DFT results

Q: What does r2SCAN give for a (001) slab of thulium nickel germanide TmNiGe in Pnma (Tm termination above NiGe)?
A: The tensile surface stress averaged over directions is 1.5 N/m.

Q: What does r2SCAN+U+rVV10 give for Rb2KWCl8 in P-1?
A: The nearest neighbours (W–Cl) is 2.30 Å, the nearest neighbours (K–Cl) is 2.95 Å and the nearest neighbours (Rb–Cl) is 3.13 Å.

Task: estimate the r2SCAN result for BaY(BO3)2 in R-3.
Answer: resistivity times mean free path along worst axis 123 ×10⁻¹⁶ Ω m² and spin polarisation of current -100 %

Task: estimate the EV93 result for a neutral Ca vacancy in Ca2YCu9 in C2/m (36-atom cell).
Answer: density of states within about 0.4 eV of the Fermi level 0.461 states/eV per atom

Q: What does HSE06+SOC give for electrons in AgCuIn2Te4 in I-4?
A: The highest power factor over relaxation time (300 K) is 2.4 ×10¹⁰ W/(m K² s), the highest power factor over relaxation time (600 K) is 8.7 ×10¹⁰ W/(m K² s) and the highest power factor over relaxation time (900 K) is 19 ×10¹⁰ W/(m K² s).

Q: What does r2SCAN with HSE06 band edges give for carbon at the phosphorus position (C_P) in AgGeSiP3 in Cm (site 2a at 0.82 0 0.58, in the growth that favours it most)?
A: The formation energy with Fermi level in mid gap is 1.63 eV.

Task: estimate the r2SCAN+U result for ScV(PO4)2 in C2/m.
Answer: elastic constant (C46) 6.3 GPa

Q: What does HSE06 give for a (10-10) slab of copper gold gallium oxide CuAuGa2O4 in P-6m2 (CuO2 termination above 2 Ga, from the bulk band edges)?
A: The surface electron affinity is 4.0 eV.

Task: estimate the r2SCAN result for La3PdCu3 in Imm2.
Answer: shear modulus 13.2 GPa, Young's modulus 36.5 GPa, Poisson ratio 0.39, density 7.09 g/cm³, hydrostatic bulk modulus 52.5 GPa and universal anisotropy index 0.36

Q: What does r2SCAN shifted to the HSE06 gap give for MgCdNp2O8 in Cmmm?
A: The onset of direct absorption at 1 per μm is 4.07 eV, the calculated onset above band gap is 0.88 eV, the onset of direct absorption at 10 per μm is 4.28 eV, the direct absorption at 589 nm is 0.00 per μm and the efficiency of an ideal solar cell 0.5 μm thick by direct absorption is 0.5 %.

Task: estimate the r2SCAN+rVV10 with HSE06 band edges result for fluorine at the tellurium position (F_Te) in cadmium beryllium telluride Cd3BeTe4 in I-42m (in the growth that favours it most).
Answer: formation energy with Fermi level in mid gap 2.20 eV

Task: estimate the r2SCAN+rVV10 result for the lanthanum bismuth selenide LaBiSe in I4/mmm.
Answer: wavelength (dip in reflectance) 500 nm and reflectance (dip in reflectance) 29 %